Simulation summary

Formula & Space group & Method & Compression modulus [GPa] \\
\hline
intermetallic Y3MgIn2 & Cmmm & DFT-r2SCAN & 57 \\
TiNb2Mo3 & Cmmm & DFT-PBEsol & 216 \\